fergusonite YNbO4 (space group C2/c) was studied in PBEsol, where its cell volume V equals 289.9 Å³, its number of atoms in the cell equals 24 and its volume per atom equals 12.08 Å³.
Within SevenNet-0 (machine-learned potential), BaSrHfPbO6 (space group Pmm2, #25) is found to have a unit cell volume (Z = 1) of 153.3 Å³ and a volume per atom of 15.33 Å³.
Sc5Ge2As (space group I4/mcm, #140) was studied in r2SCAN, where its volume of the unit cell (32 atoms) equals 641.0 Å³ and its volume per atom equals 20.03 Å³.
PbZrO2Se (space group P4/mmm, #123) was studied in SCAN, where its volume of the unit cell (Z = 1) equals 94.41 Å³ and its volume per atom equals 18.88 Å³.
CaCo2O4 (space group Pnma) was studied in PBEsol, where its conventional cell volume equals 256.7 Å³ and its number of formula units Z equals 4.
Within r2SCAN, FeCo6Pt12 (space group R-3, #148) is found to have a unit-cell volume (hexagonal axes) of 800.3 Å³ and a number of formula units Z of 3.
La2P (space group I4/mmm, #139) was studied in PBEsol, where its cell volume V (12 atoms) equals 312.3 Å³ and its volume per atom equals 26.03 Å³.
Sr2NBr (strontium nitride bromide) (space group P6_3/mmc, #194) was studied in r2SCAN+rVV10, where its unit-cell volume (Z = 2) equals 193.4 Å³.
Within LDA, CaZnAsBr (space group R3m, #160) is found to have a volume of the conventional unit cell (hexagonal axes) of 380.1 Å³ and a number of atoms in the cell of 12.
Within SevenNet-l3i5 (machine-learned potential), NaLaHf2O6 (space group Fm-3m, #225) is found to have a cell volume V (40 atoms) of 554.9 Å³.
Within r2SCAN+rVV10, ErYO2(SeO4) (space group P-1, #2) is found to have a unit cell volume (Z = 4) of 479.2 Å³.
Within r2SCAN, Pb2STe (space group Cm, #8) is found to have a conventional cell volume of 739.4 Å³ and a number of formula units Z of 6.
defect chalcopyrite mercury gallium telluride was studied in r2SCAN+rVV10, where its cell volume (Z = 2) equals 445.3 Å³ and its volume per atom equals 31.81 Å³.
Nb2PdCu (space group P4/mmm, #123) was studied in r2SCAN, where its unit cell volume (Z = 1) equals 61.84 Å³.
Within r2SCAN, ordered ThNI0.5Cl0.5 (space group P4mm, #99) is found to have a cell volume of 139.9 Å³ and a number of atoms in the cell of 6.
Within HSE06, Ba2Zn2PSbF2 (space group P4mm, #99) is found to have a unit-cell volume (Z = 1) of 179.8 Å³.